First-principles data

- L12 Rh3Th: RPBE cell volume V 71.68 Å³, number of atoms in the cell 4
- NaCl-type tin selenide: LDA conventional cell volume (8 atoms) 205.3 Å³, volume per atom 25.66 Å³
- hexagonal CsPSn (P63mc): PBEsol volume of the conventional unit cell (6 atoms) 195.1 Å³
- tetragonal Fe4Hf5Mn (P4/mmm): r²SCAN conventional cell volume (Z = 1) 153.2 Å³
- SrSc2FeO6 (R-3): r²SCAN volume of the conventional unit cell (hexagonal axes) 375.8 Å³, number of formula units Z 3
- tetragonal AgBa2Pt3Sn4 (P-4m2): HSEsol+SOC cell volume V 237.6 Å³, number of formula units Z 1
- B1 zinc sulfide: LDA conventional cell volume 122.1 Å³, number of formula units Z 4, volume per atom 15.26 Å³
- zirconium carbosulfide MAX phase (P63/mmc): PET-OMAD-S (machine-learned potential) volume of the conventional unit cell (Z = 2) 120.2 Å³
- rhombohedral GeSi2Sn2 (R-3m): HSE06 cell volume V (hexagonal axes) 784.7 Å³, number of atoms in the cell 30
- BeAlF5 (C2/c): r²SCAN unit cell volume (28 atoms) 299.3 Å³
- monoclinic BiCrO5Zn (P21/c): r2SCAN+U volume of the unit cell (Z = 4) 441.3 Å³
- orthorhombic KRb2SSe3V (Pnma): r2SCAN+rVV10 volume of the conventional unit cell (32 atoms) 1006 Å³
- tetragonal CoO2Rb (I-42d): r2SCAN+U volume of the unit cell (Z = 4) 268.0 Å³
- rock-salt sodium bromide: RPBE conventional cell volume 238.0 Å³, number of atoms in the cell 8
- orthorhombic Co2SiTi2 (Immm): r²SCAN cell volume V 131.2 Å³, number of atoms in the cell 10
- monoclinic CO8SiSn2 (C2): PET-OMat-S (machine-learned potential) volume of the unit cell 340.9 Å³, number of atoms in the cell 24
- orthorhombic B4LiSn2 (Amm2): rev-vdW-DF2 unit cell volume 227.2 Å³, number of formula units Z 2
- triclinic Mg2S4TeZn3 (P1): r²SCAN unit cell volume (10 atoms) 224.8 Å³
- monoclinic Ge2N4Si (P21/m): PBEsol unit cell volume 164.1 Å³, number of formula units Z 2
- tetragonal PtS4Sn (P-4m2): PBEsol unit-cell volume (Z = 4) 519.6 Å³
- monoclinic strontium dialuminate (C2/c): PBEsol volume of the conventional unit cell 630.2 Å³, number of formula units Z 4, volume per atom 13.13 Å³
- alpha-tin monosulfide: PBEsol (remark: doubtful: it relaxed to a cell whose proportions differ from the given one's by over 8%) unit cell volume (Z = 4) 187.4 Å³
- orthorhombic AgCa2In4Pt (Amm2): PET-OMat-S (machine-learned potential) cell volume 385.2 Å³, number of atoms in the cell 16
- rhombohedral HfNa2O6Te (R-3): MACE-MPA-0 (machine-learned potential) unit cell volume (hexagonal axes, Z = 3) 367.7 Å³, volume per atom 12.26 Å³
- delafossite LaCuO2 (R-3m): PBE unit cell volume (hexagonal axes, Z = 3) 220.4 Å³
- rhombohedral Au4Cu (R-3m): r²SCAN volume of the conventional unit cell (hexagonal axes) 247.3 Å³, number of atoms in the cell 15
- hcp rhenium: r²SCAN unit cell volume (2 atoms) 29.41 Å³, volume per atom 14.70 Å³
- triclinic CH7F5N6O2S (P-1): r2SCAN+D3(BJ) cell volume V 416.4 Å³, number of formula units Z 2, volume per atom 9.465 Å³
- hexagonal tungsten mononitride (P63/mmc): PBEsol volume of the conventional unit cell (Z = 2) 39.69 Å³
- monoclinic AlCo2CuPt4 (Cm): r²SCAN unit cell volume (16 atoms) 221.1 Å³
- Zr2Mn4ZnN2 (I4mm): r2SCAN+rVV10 unit cell volume (18 atoms) 238.9 Å³, volume per atom 13.27 Å³
- 6H-lead iodide: r2SCAN+D3(BJ) unit cell volume (Z = 3) 386.9 Å³, volume per atom 42.99 Å³